- pyrochlore Mn2In2O7: r2SCAN+U shifted to the HSE06 gap RI (long-wavelength limit) 2.45, ε∞ 6.02, real refractive index (589 nm) 2.61, Abbe no. 11, direct optical absorption onset E_onset at 1 μm⁻¹ 3.24 eV, calculated onset energy in excess of the band gap Eg 0.59 eV
- rhombohedral PbCdSTe (R3m, No. 160): MS1 CBM effective mass 0.38 m₀
- monoclinic CaPdAg3 (P21/m, No. 11): r2SCAN Ca 3d contribution to N(EF) in states per eV per Ca atom 0.38, Pd 4d contribution to N(EF) in states per eV per Pd atom 0.16, Ag 4d contribution to N(EF) in states per eV per Ag atom 0.033
- orthorhombic NdIr2B2 (Fddd, No. 70): r2SCAN imaginary part of the interband dielectric function at 3 eV 16, imaginary part of the interband dielectric function at 5 eV 8.3
- W4La glass: r2SCAN (remark: a learned potential made the glass; the alloy has partly unmixed; this method failed its lab check) κ_total(600 K) 10.3 W/(m·K)
- tetragonal Sr2RhCu3Sb4 (P-4m2, No. 115): r2SCAN principal EFG component Vzz at the Sr site -1.01 ×10²¹ V/m², EFG asymmetry (Sr) 0.38, size of the Sr NMR quadrupolar coupling CQ 7.46 MHz, max. NQR freq. (Sr) 1.23 MHz, principal EFG component Vzz at the Rh site 1.24 ×10²¹ V/m², EFG asymmetry (Rh) 0.00
- ferroelectric LiNbO3 (R3c, No. 161), La-for-Li substitution (LaLi): r2SCAN with HSE06 band edges (remark: further charges may be stable) 0–0 transition energy for electron capture starting from charge state +3 4.29 eV, reorganisation energy λ for electron capture by a centre of charge +3 1.04 eV, ⟨ħω⟩ (e⁻ capture, initial q = +3) 63 meV, lower bound on the Huang–Rhys factor S for electron capture in charge state +3 16.6, classical ΔEb for nonradiative electron capture at charge +3 2.53 eV, luminescence band maximum for radiative capture of an electron by the defect with charge +3 3.25 eV
- orthorhombic MgAlAsO (Pca21, No. 29): LDA ΔEf -1.6 eV atom⁻¹
- triclinic MgP2H10O10 (P-1, No. 2), Te-for-P substitution (TeP), 1/4 substitution: mBEEF (remark: doubtful: it includes the strain energy of another functional's geometry) substitutional energy 5.6 eV
- monoclinic LuIn8Ga16Al7O48 (C2, No. 5): r2SCANh calculated energy gap including spin-orbit interaction 3.61 eV, crystallographic density Dx 5.91 g/cm^3, energy relative to the most stable decomposition products 48 meV per atom
- La2LuScO6 (P3m1), (11-20) surface, 5.6 Å film: r2SCAN surface energy γ 1.2 J m-2
- monoclinic NaPtF5 (C2/c, No. 15): HSE06 calculated band gap Eg 2.5 eV
- tetragonal TiNb2Mo5 (I4/mmm, No. 139): r2SCAN density of electronic states g(E) within roughly 0.4 eV on either side of the Fermi level 0.767 states/eV per atom
- monoclinic RuSbAs (P21/c, No. 14): r2SCAN+SOC (remark: doubtful: it includes the strain energy of another functional's geometry) ΔEf -0.3 eV atom⁻¹
- monoclinic BaCaP4O12 (P21/c, No. 14), at 300 kelvin: r2SCAN 100 × F_cubic/F_harmonic at classical thermal displacements 13
- monoclinic Mg2Sn2As3P (C2, No. 5), electron carriers: r2SCAN + SOC peak τ-scaled power factor σS²/τ at 300 K under the constraint abs(S) ≥ 100 μV K⁻¹ 1.3 ×10¹⁰ W/(m K² s)
- tetragonal Ti5MoZn2 (I4/mmm, No. 139): r2SCAN ΔEf -0.1 eV atom⁻¹
- cubic Zn7BeTe8 (F-43m, No. 216): DD-r2SCANH with spin-orbit coupling calculated band gap Eg 2.5 eV
- triclinic V2Si4O11 (P-1, No. 2): HSE06 ε∞ 3.04, refr. index 1.74, birefringence magnitude 0.116, normal-incidence reflectivity from ε∞ 0.074, electronic part of the polarisability (αel) 19.0 Å³ per formula unit
- cubic Cs3(NH3)4H3 (I-43d, No. 220): r2SCAN ΔEf -0.3 eV atom⁻¹
- triclinic MgCr2F12 (P-1, No. 2): r2SCAN+U+rVV10 elastic modulus c11 43.8 GPa, elastic modulus c12 15.8 GPa, elastic modulus c13 10.9 GPa, elastic modulus c22 75.5 GPa, elastic modulus c23 18.2 GPa, elastic modulus c33 41.6 GPa
- monoclinic CsCu(SO4)2 (C2/m, No. 12): r2SCAN conduction-band density-of-states effective mass 7.4 m₀, effective density of states at the conduction band edge at 300 K 5e+20 cm⁻³, separation between the lowest conduction band and the next one of the same spin 0.10 eV, hole effective mass mp* 4.1 m₀, hole density-of-states effective mass 5.1 m₀, valence band effective density of states Nv at 300 K 2.9e+20 cm⁻³
- Ni3Mo2O8(TeO3) (C2/m), at 600 K: r2SCAN+U 100 × F_cubic/F_harmonic at classical thermal displacements 20, four-phonon scattering as a percentage of all scattering of heat-carrying phonons 10, percentage contribution of tunneling to thermal conductivity 22
- triclinic C10H23NOZn (P-1, No. 2): r2SCAN+rVV10 modulus of rigidity (G) 4.8 GPa, Young's modulus E 12.5 GPa, Poisson's coefficient ν 0.30, crystallographic density Dx 1.39 g/cm^3, bulk modulus of elasticity 10.3 GPa, AU 1.8
- cubic Ba2AlSbO6 (Fm-3m, No. 225): r2SCAN lattice dilation term of the bandgap temperature coefficient at 300 K -0.37 meV/K, lattice expansion contribution to the zero-point renormalization of the band gap -100 meV, thermal expansion contribution to the band gap renormalization at 300 K (including zero-point expansion) -166 meV
- hexagonal Y3Mg3PdCuAg (P-6, No. 174): r2SCAN electronic density of states at the Fermi level N(EF) 0.81 per eV per atom
- monoclinic LiPuI3 (P21/m, No. 11): r2SCAN+rVV10 local magnetic moment on Pu 5.42 μ_B
- orthorhombic AgCuS (Pnma, No. 62), Ag-site vacancy (VAg), in the growth regime where the defect forms most readily: r2SCAN with HSE06 band edges ΔHf (EF = E_VBM + Eg/2) 0.07 eV
- triclinic CuMn2(PO4)2 (P-1, No. 2), at 300 kelvin: r2SCAN+U grain-interior phonon thermal conductivity parallel to a at 100 nm grain size 5.1 W/(m·K), κL ∥ b (within one 100 nm grain) 4.6 W/(m·K), single-grain lattice thermal conductivity κl (c axis, 100 nm grain) 4.5 W/(m·K)
- rhombohedral Y2GeCl2 (R-3m, No. 166): vdW-DF2 (remark: without LO-TO splitting) highest Γ-point phonon frequency 231 cm-1
- YNi3B (Imma): r2SCAN lightness (L*) 81, CIE 1976 a* coordinate -1, b* value 10, C*ab 10
- orthorhombic Bi3GaS6 (Cmc21, No. 36), S-site vacancy (VS), 8b site (0.16, 0.03, 0.29): HSE06 (remark: further charges may be stable) (+2/0) level relative to the valence band maximum 1.60 eV, (+2/0) level's depth below the conduction band minimum 0.54 eV